{"compound": "K2SrCaF6", "space_group": "P21/c", "method": "r²SCAN", "E(VB) − E(VB−1) [eV]": 0.00}
{"compound": "CaPdSb", "space_group": "Pnma, orthorhombic", "method": "r²SCAN", "calculated band gap [eV]": 0.00}